NiHf₂P (P2₁/m, monoclinic) was studied in PBEsol, where its cell volume (8 atoms) equals 126.3 Å³. Within LDA, MoNb₃Si₂Ge₂ (Pmm2, orthorhombic) is found to have a cell volume of 124.6 Å³ and a number of formula units Z of 1. Within r²SCAN+U, VMnKO₄ (I4̄, tetragonal) is found to have a cell volume of 262.1 Å³ and a number of atoms in the cell of 14. Within PBEsol, GeSi5 (Imm2) is found to have a cell volume of 245.4 Å³ and a number of formula units Z of 2. Within HISS+SOC, TiZr₄ScGe₄ (P4/m, tetragonal) is found to have a cell volume of 187.2 Å³ and a number of formula units Z of 1. Within r2SCAN, CaSiH (R3̄m, rhombohedral) is found to have a cell volume (hexagonal axes, Z = 6) of 320.8 Å³ and a volume per atom of 17.82 Å³. Within HSE06, MgZnO2 (P4/nmm) is found to have a cell volume of 76.25 Å³ and a number of formula units Z of 2. Within r2SCAN, AlGa₂ (Cmmm, orthorhombic) is found to have a cell volume of 202.9 Å³ and a number of formula units Z of 4.